First-principles data

1. SrTe (space group P63/mmc): PBE ρ 4.68 g cm⁻³, energy above the lowest-energy combination of other phases 29 meV atom⁻¹, cohesive energy 3.74 eV atom⁻¹ [experimental value: SrTe (Fm-3m): cohesive energy = 165 kcal/mol; SrTe (rock-salt, Fm-3m): density = 4.83 g/cm³]
2. tetragonal Al$_2$OsSiTh (space group I4mm): r2SCAN volume per atom 18.9 Å³/atom
3. CsCl-type HfPd: MACE-MPA-0 (machine-learned potential) polycrystalline shear modulus in the Voigt-Reuss-Hill approximation 33.21 GPa, Hill Young's modulus E$_H$ 92.18 GPa, elastic stiffness constant C$_{11}$ 163.1 GPa, elastic stiffness constant C$_{12}$ 124.2 GPa, elastic stiffness constant C$_{44}$ 47.51 GPa, VRH Poisson's ratio 0.388
4. 4H-Ag: EAM (force field) elastic stiffness constant C$_{44}$ 23.44 GPa, VRH Poisson's ratio 0.369, v$_L$ (polycrystal) 3.711 km s⁻¹, transverse sound velocity v$_t$ of the polycrystalline aggregate 1.689 km s⁻¹, elastic-constant Debye temperature T$_D$ 219.8 K [experimental value: Ag (856-layer polytype, Fm-3m): Debye temperature = 215 K (calorimetric, from temperature where cv = 2.856R); Ag (Fm-3m): longitudinal speed of sound = 3.6 km/s (isotropic), transverse speed of sound = 1600 m/s; Ag (fcc, Fm-3m): Poisson's ratio = 0.37]
5. NbRe2 (space group I4/mmm): LDA volume per atom 15.4 Å³/atom
6. orthorhombic ClTeY(001) (space group Pmmn): vdW-DF-cx surface IP 5.36 eV
7. trigonal GeO$_3$Zn$_2$ (space group P3m1): PBE conduction-band effective mass 0.28 mₑ
8. zinc-blende BeSe, at 20 GPa: MACE-MPA-0+D3(BJ) (machine-learned potential) volume per atom 14.5 Å³/atom
9. trigonal FPb$_3$Se$_3$Tl (space group P3m1): r2SCAN with spin-orbit coupling r2SCAN spin splitting at the valence band maximum 120 meV, Rashba spin-orbit coupling strength at the top of the valence band in r2SCAN 1.61 eV Å, uniaxial share of the spin texture around the valence band maximum, calculated with r2SCAN 50 %, CB-edge spin splitting Δ$_c$ from r2SCAN 178 meV, α$_R$ (CBM, r2SCAN) 2.36 eV Å
10. monoclinic CsO$_3$TeTl (space group P2$_1$/c): r2SCAN+rVV10 calculated band-gap energy 2.58 eV
11. B2 AlCo (space group Pm$\bar{3}$m), +2% uniaxial strain along [001]: optB86b-vdW (remark: doubtful) Fermi velocity averaged over the Fermi surface 2.875 10⁵ m/s
12. rhombohedral AlCsO$_4$Ti (space group R$\bar{3}$m): r2SCAN+U ρ 3.23 g cm⁻³, energy above the lowest-energy combination of other phases 56 meV atom⁻¹